PET-OMat-S (machine-learned potential) predicts that Zn$_5$S$_3$Te$_2$ (Imm2) has a unit cell volume of 472.2 Å³ and a number of formula units Z of 2.

HSE12s gives α-boron a unit cell volume (hexagonal axes, 36 atoms) of 256.4 Å³ and a volume per atom of 7.122 Å³.

PBEsol gives Ge2Cd2SeTe3 (Pmmm) a unit cell volume of 203.0 Å³ and a number of formula units Z of 1.

SG4 predicts that MgYPdCu (F-43m) has a unit cell volume (Z = 4) of 291.7 Å³.